Formula	Symmetry	Functional	Result
AgNpBr5	C2/c	r2SCAN+rVV10	volume of the unit cell (28 atoms) 926.2 Å³; volume per atom 33.08 Å³
La10Ge3P3	No. 189	r²SCAN	volume of the unit cell (Z = 1) 461.8 Å³; volume per atom 28.86 Å³
Ba3In2Ge4	No. 12	r²SCAN	volume of the unit cell (Z = 2) 527.0 Å³
MgGeN2	No. 122	r²SCAN	volume of the unit cell 187.6 Å³; number of atoms in the cell 16
Ruddlesden–Popper KLaTiO4	-	MACE-MPA-0 (machine-learned potential)	volume of the unit cell 204.7 Å³; number of formula units Z 2; volume per atom 14.62 Å³
Zn4CoO5	P3m1	r2SCAN+U	volume of the unit cell 236.8 Å³; number of atoms in the cell 20; volume per atom 11.84 Å³
ZrS2Br2	No. 12	LDA	volume of the unit cell (20 atoms) 488.2 Å³
Y2AgZn4Ga3	No. 115	HISS	volume of the unit cell 185.1 Å³; number of atoms in the cell 10
Sc2Pd3In2	No. 166	HSE12s	volume of the unit cell (hexagonal axes, 21 atoms) 403.4 Å³
LaAsS3	No. 11	PBE	volume of the unit cell 231.5 Å³; number of formula units Z 2
Tl2Bi3Te5	R-3m	r²SCAN	volume of the unit cell (hexagonal axes, 30 atoms) 1062 Å³
CuSe2	No. 194	PET-OMAD-S (machine-learned potential)	volume of the unit cell (6 atoms) 121.3 Å³